Simulation summary

Q: What does r2SCAN+rVV10 shifted to the HSE06 gap give for Cs4Ga2S5 in P-1?
A: The refractive index n (λ → ∞) is 1.99, the electronic dielectric constant is 3.94, the refractive index at 589 nm is 2.05, the Δn (long-wavelength limit) is 0.090, the 589 nm birefringence is 0.103 and the Abbe number is 21.

Q: What does r2SCAN+rVV10 give for Sr$_{2}$CaS$_{3}$ in Immm (at a temperature of 300 K)?
A: The frequency below which phonons contribute 50% of κ$_{L}$ in 100 nm grains is 91 cm-1 and the frequency below which phonons contribute 90% of κ$_{L}$ in 100 nm grains is 168 cm-1.

Task: estimate the r2SCAN+rVV10 result for LiOH·H$_{2}$O in C2/m (at a temperature of 300 K).
Answer: lattice thermal conductivity at a grain size of 100 nm 5.3 W/(m·K) and heat capacity at constant volume (C$_{v}$) 2.78 MJ/(m³ K)

Task: estimate the DFT (PBEsol) result for BaCaNi in P21/m (+1% uniaxial strain along [100]).
Answer: average volume per atom 33.1 Å³/atom

Q: What does r2SCAN meta-GGA give for Zr3Tc2Pd in P-3m1?
A: The magnetic moment per atom is 0.00 μB/atom.

Task: estimate the r2SCAN+U and HSE06 result for K$_{3}$Co$_{2}$F$_{7}$ in C2.
Answer: k²_max (thickness-shear mode) 0.0 %, largest thin-film piezoelectric coefficient e$_{31}$,f 0.02 C/m² and maximum harvesting FOM (e$_{31}$,f)²/(ε_0ε_r) 0.01 GPa

Task: estimate the r2SCAN+rVV10 result for a-Ge$_{0.73}$Si$_{0.11}$Zn$_{0.1}$Ti$_{0.06}$O$_{1.9}$ (remark: a learned potential made the glass).
Answer: Cahill-Pohl minimum thermal conductivity at 300 K 0.76 W/(m·K), κ$_{min}$ (Cahill-Pohl, high-T limit) 0.81 W/(m·K), longitudinal sound velocity v$_{l}$ 4.08 km/s and transverse sound speed c$_{T}$ 2.35 km/s

Task: estimate the r2SCAN+rVV10 result for Ba2PdAu3Sb4 in P-4m2.
Answer: absolute value of the nuclear quadrupole coupling constant of palladium 8.59 MHz and highest nuclear quadrupole resonance frequency of palladium 2.58 MHz

Task: estimate the r2SCAN+rVV10 result for Li$_{3}$La$_{2}$PuSe$_{6}$ in C2/m.
Answer: effective mass of electrons 13.00 mₑ

Q: What does HISS give for Ag$_{4}$SrP$_{2}$ in R-3m?
A: The wavenumber of the lowest-lying optical phonon at the Brillouin zone centre (negative if imaginary) is 44.99 cm-1.

Task: estimate the HSE06 hybrid DFT result for FrK$_{2}$Ag$_{3}$Sb$_{2}$ in R-3m.
Answer: calculated smallest valence-to-conduction band separation at the same k-point 1.58 eV, calculated E$_{g}$ (with SOC) 1.40 eV and calculated smallest same-k valence-to-conduction gap with SOC 1.40 eV

Task: estimate the r2SCAN meta-GGA result for La3CuSn2 in Pnma.
Answer: principal EFG component V$_{zz}$ at the Cu site 5.96 ×10²¹ V/m², copper electric field gradient (EFG) asymmetry parameter 0.04, absolute value of the nuclear quadrupole coupling constant of copper 31.7 MHz and highest nuclear quadrupole resonance frequency of copper 15.9 MHz

Q: What does r2SCAN with HSE06's shift give for a-Sn$_{0.73}$Ge$_{0.21}$Zr$_{0.06}$O$_{2}$ (remark: a learned potential made the glass)?
A: The refractive index at 633 nm is 1.989.

Q: What does r2SCAN+rVV10 give for AuTe₂F in #8?
A: The Drude plasma frequency is 0.96 eV, the root mean square (RMS) electron velocity on the Fermi surface is 5.17 ×10⁵ m/s, the ρλ is 280 ×10⁻¹⁶ Ω m², the ħω_p,min is 0.63 eV, the max. plasma freq. is 1.17 eV and the electrical resistivity times electron mean free path (ρ·λ) for transport along the best axis is 205 ×10⁻¹⁶ Ω m².

Q: What does r2SCAN+rVV10 give for K2Sc2PuS6 in C2/m?
A: The size of the spin moment per plutonium atom with spin-orbit interaction included is 3.75 μB and the total spin magnetization with SOC is 3.86 μB per formula unit.

Task: estimate the r2SCAN+rVV10 result for Cs5Ga3Se7 in C2/m.
Answer: centre of gravity of the occupied Se 4p states with respect to the top of the valence band -1.44 eV

Task: estimate the r2SCAN meta-GGA result for ordered CaSn$_{0.5}$Ge$_{0.5}$ in P2$_{1}$/m.
Answer: CIELAB lightness L* 73, a* coordinate in CIELAB color space -4, CIELAB b* 1 and chroma C* 4

Task: estimate the r2SCAN+rVV10 result for F-43m InAs(110) on Fm-3m BaF2(110), fit 3.
Answer: work of separation 0.329 J m⁻², minimum interfacial distance 2.15 Å and interface dipole 2.12 eV

Q: What does r2SCAN meta-GGA give for Rh$_{3}$ZnIn$_{3}$ in R-3m?
A: The mean imaginary part of the interband dielectric function from 800 to 2500 nm is 41.

Task: estimate the r2SCAN+rVV10 result for K$_{2}$UZrS$_{6}$ in P2$_{1}$/c.
Answer: principal EFG component V$_{zz}$ at the K site 0.64 ×10²¹ V/m², potassium electric field gradient (EFG) asymmetry parameter 0.79, absolute value of the nuclear quadrupole coupling constant of potassium 0.937 MHz, highest nuclear quadrupole resonance frequency of potassium 0.515 MHz, principal EFG component V$_{zz}$ at the Zr site 0.134 ×10²¹ V/m² and zirconium electric field gradient (EFG) asymmetry parameter 0.73

Task: estimate the r2SCAN meta-GGA result for BaPtF in R-3m.
Answer: VB1–VB2 splitting 0.12 eV

Task: estimate the r2SCAN meta-GGA result for Na$_{2}$PbSnF$_{6}$ in R3.
Answer: VB1–VB2 splitting 1.05 eV

Task: estimate the r2SCAN meta-GGA result for ordered Mo$_{0.5}$W$_{0.5}$Si$_{3}$C$_{4}$ in Amm2 (remark: doubtful: the cells may be in different spin or electronic states, so their differences needn't come from the stated change).
Answer: average volume per atom 11.2 Å³/atom

Task: estimate the HSEsol result for Ba$_{2}$S$_{3}$ in I4$_{1}$md.
Answer: calculated E$_{gap}$ 2.53 eV

Task: estimate the r2SCAN meta-GGA result for L10 CrPt.
Answer: E$_{form}$ -0.48 eV/atom

Task: estimate the r2SCAN+rVV10 result for RbBiHgTe$_{3}$ in Cmcm.
Answer: hull distance 0.0 meV per atom, cohesive energy E$_{c}$ 2.49 eV/atom, ρ$_{calc}$ 6.88 g cm⁻³ and formation energy with SOC -0.514 eV/atom

Q: What does HSE06 hybrid DFT give for Gd3Y13O24 in P1?
A: The calculated smallest valence-to-conduction band separation at the same k-point is 5.54 eV.

Q: What does r2SCAN meta-GGA give for LaNiGa$_{6}$ in P4/mmm?
A: The CIELAB lightness L* is 80, the a* coordinate in CIELAB color space is 0.00, the CIELAB b* is 0.00 and the chroma C* is 0.00.

Q: What does r2SCAN meta-GGA give for Fe$_{3}$SeS$_{2}$ in P-62m?
A: The highest magnetic moment on any atom is 3.13 μB, the magnetic polarization J is 0.00 T and the FM stabilisation energy against the most favourable competing order is -257 meV per magnetic atom.

Q: What does r2SCAN meta-GGA give for Sc$_{2}$TlP in R-3m?
A: The principal EFG component V$_{zz}$ at the Sc site is 0.41 ×10²¹ V/m², the scandium electric field gradient (EFG) asymmetry parameter is 0.00, the absolute value of the nuclear quadrupole coupling constant of scandium is 2.21 MHz, the highest nuclear quadrupole resonance frequency of scandium is 0.473 MHz, the principal EFG component V$_{zz}$ at the Tl site is -63.1 ×10²¹ V/m² and the thallium electric field gradient (EFG) asymmetry parameter is 0.00.

Q: What does r2SCAN meta-GGA give for CaCu$_{2}$Ga in P6$_{3}$/mmc?
A: The average Bader charge of Ca is 1.41 e, the average Bader charge of Cu is -0.57 e and the average Bader charge of Ga is -0.28 e.

Task: estimate the r2SCAN and r2SCAN+rVV10 result for AgIn3Se5 in P1.
Answer: refractive index for light polarized at θ = 13° from z and φ = 134° from x 2.706, refractive index for light polarized at θ = 82° from z and φ = 5° from x 2.748 and refractive index for light polarized at θ = 80° from z and φ = −87° from x 2.776